- Hf5NbC6 (C2/m): r2SCAN atomic volume 12.2 Å³/atom
- MgZn(SO$_4$)$_2$ (P2$_1$/c, no. 14), holes in the valence band: HSE06+SOC highest power factor normalised by the relaxation time at 300 K 26 ×10¹⁰ W/(m K² s), highest power factor normalised by the relaxation time at 600 K 32 ×10¹⁰ W/(m K² s), highest power factor normalised by the relaxation time at 900 K 30 ×10¹⁰ W/(m K² s)
- amorphous Nb89Ge11 oxide: r2SCAN with HSE06's shift (remark: a learned potential made the glass) calculated optical band gap (Tauc) 4.160 eV
- YAuTe$_2$ (R$\bar{3}$m, no. 166): PBEsol atomic volume 36.1 Å³/atom